Computed values

metallic silver (Ag) (R-3m) | r2SCAN | volume of the unit cell (hexagonal axes) 156.1 Å³ | number of atoms in the cell 9 | volume per atom 17.35 Å³
Ca2Pd2Sn3Ge (Cm) | PET-MAD-S 1.6 (machine-learned potential) | volume of the unit cell 353.2 Å³ | number of formula units Z 2
rubidium hexafluorohafnate(IV) (Rb2HfF6) (P-3m1) | r2SCAN | volume of the unit cell (Z = 1) 154.1 Å³
ordered Ta1.5Nb0.5Ru (P-1) | PBEsol | volume of the unit cell (12 atoms) 194.7 Å³
CrVPO4N (C2) | r2SCAN | volume of the unit cell 349.8 Å³ | number of atoms in the cell 32 | volume per atom 10.93 Å³
Mo6C5 (C2/m) | PBEsol | volume of the unit cell (Z = 2) 242.9 Å³
MoTiTe4 (Pmmn) | r²SCAN+rVV10 | volume of the unit cell 317.0 Å³ | number of atoms in the cell 12
Ga7P3As2Sb2 (R3m) | r²SCAN0+SOC | volume of the unit cell (hexagonal axes) 964.2 Å³ | number of formula units Z 3
RuCs2F6 (Fm-3m) | SevenNet-0 (machine-learned potential) | volume of the unit cell 769.9 Å³ | number of atoms in the cell 36
PdSn2Cl6 (P21/c) | r²SCAN+rVV10 | volume of the unit cell (18 atoms) 451.1 Å³
Hf3O (P6_322) | PBEsol | volume of the unit cell 134.1 Å³ | number of formula units Z 2
Hf3VO8 (Cmmm) | PET-OMat-S (machine-learned potential) | volume of the unit cell 252.0 Å³ | number of atoms in the cell 24